Calculated properties

orthorhombic Ag6BaGa8Pd2Sr3 in Fmm2 was studied in PBEsol (remark: doubtful: the cell and its end members may not have kept one structure), where its ΔH_mix relative to Ba2PdAg3Ga4 (P-4m2) and Sr2PdAg3Ga4 (P-4m2) equals 0.450 meV per atom.